Simulation summary

GeHfN2 [R-3m]
functional: optB88-vdW
unit cell volume (hexagonal axes, Z = 3): 156.0 Å³
volume per atom: 13.00 Å³

α-CsCrI3
functional: DFT (PBE)
cell volume V (Z = 2): 410.5 Å³

rhombohedral MgCdTeS [No. 160]
functional: r²SCAN+rVV10
unit cell volume (hexagonal axes): 341.3 Å³
number of formula units Z: 3

tetragonal Ta3In5Pb2Bi5 [No. 129]
functional: DFT (PBEsol)
unit cell volume (30 atoms): 825.6 Å³

Ca3Hg3AsP2 [P-6]
functional: PET-OMAD-S (machine-learned potential)
unit cell volume: 199.7 Å³
number of atoms in the cell: 9
volume per atom: 22.18 Å³

Ca3SnSe4 [Pm-3m]
functional: DFT (LDA)
volume of the conventional unit cell: 199.3 Å³
number of formula units Z: 1

rhombohedral Y2SnN [No. 166]
functional: DFT (r2SCAN)
cell volume (hexagonal axes, 12 atoms): 249.2 Å³

tetragonal SrCaAuSb [No. 119]
functional: hybrid DFT (HSE06)
cell volume V: 229.8 Å³
number of formula units Z: 2

trigonal BaZnO2 [No. 152]
functional: DFT (PBEsol)
unit cell volume (12 atoms): 197.4 Å³

rhombohedral Pu2Cu17 [No. 166]
functional: DFT (r2SCAN)
conventional cell volume (hexagonal axes): 775.8 Å³
number of formula units Z: 3

Mg5Ag9 [Cm]
functional: DFT (r2SCAN)
conventional cell volume (28 atoms): 496.4 Å³
volume per atom: 17.73 Å³

hexagonal Na3Ba3P2Sb [No. 189]
functional: DFT (PBEsol)
volume of the conventional unit cell (9 atoms): 264.6 Å³
volume per atom: 29.40 Å³

hexagonal NaSrP [No. 189]
functional: DFT (PBE)
volume of the unit cell (9 atoms): 230.7 Å³

cubic KNa3Br4 [No. 221]
functional: DFT (PBEsol)
cell volume: 229.7 Å³
number of formula units Z: 1

triclinic Tl2Se2O5 [No. 1]
functional: DFT (r2SCAN)
volume of the unit cell: 183.7 Å³
number of formula units Z: 1

rhombohedral MnBe3 [No. 166]
functional: DFT (r2SCAN)
cell volume (hexagonal axes): 333.4 Å³
number of atoms in the cell: 36

monoclinic SnSe2 [No. 14]
functional: r²SCAN+D3(BJ)
volume of the conventional unit cell (12 atoms): 371.7 Å³

hexagonal MoC [No. 194]
functional: MACE-MPA-0 (machine-learned potential)
remark: doubtful: it relaxed to a cell whose proportions differ from the given one's by over 8%
unit cell volume: 40.83 Å³
number of formula units Z: 2

monoclinic MoZrTiSe6 [No. 8]
functional: r²SCAN+rVV10
cell volume V: 402.0 Å³
number of atoms in the cell: 18
volume per atom: 22.33 Å³

rhombohedral GaAlNP [No. 160]
functional: DFT (PBE)
unit-cell volume (hexagonal axes, Z = 3): 191.4 Å³
volume per atom: 15.95 Å³

rhombohedral Rh5Pd3Sn2 [No. 166]
functional: DFT (r2SCAN)
unit-cell volume (hexagonal axes): 911.4 Å³
number of formula units Z: 6

monoclinic W2Se3Te [No. 8]
functional: rVV10
remark: doubtful: it relaxed to a cell whose proportions differ from the given one's by over 8%
unit cell volume: 273.3 Å³
number of formula units Z: 2

tetragonal CsLaAu4O8 [No. 82]
functional: DFT (PBEsol)
volume of the unit cell (28 atoms): 415.1 Å³

monoclinic MgAgZn4Al6 [No. 12]
functional: DFT (PBEsol)
unit-cell volume: 384.1 Å³
number of atoms in the cell: 24